{"formula": "Sr₆SnO₈", "sg": "Fm3̄m", "xc": "B1WC", "unit cell volume [Å³]": 1019, "number of formula units Z": 4, "volume per atom [Å³]": 16.98}
{"formula": "Rb₂CuNiCl₆", "sg": "I4/mmm", "xc": "r²SCAN+rVV10", "unit cell volume (20 atoms) [Å³]": 457.4}
{"formula": "Ta2Nb4Se15", "sg": "Cm", "xc": "PBEsol", "unit cell volume [Å³]": 1090, "number of atoms in the cell": 42}
{"formula": "Y₆Ni₆AlGa₂", "sg": "Immm", "xc": "r²SCAN", "unit cell volume [Å³]": 553.5, "number of atoms in the cell": 30}
{"formula": "InSn3", "sg": "P-6m2", "xc": "PBEsol", "unit cell volume (4 atoms) [Å³]": 104.6}
{"formula": "Y₆FeTe₂", "sg": "P6̄2m", "xc": "PBEsol", "unit cell volume (9 atoms) [Å³]": 229.3}
{"formula": "NbRu2Mo3", "sg": "Amm2", "xc": "PBEsol", "unit cell volume (Z = 2) [Å³]": 181.2}
{"formula": "Ti10AlGa", "sg": "C2/m", "xc": "PBEsol", "unit cell volume [Å³]": 388.6, "number of atoms in the cell": 24}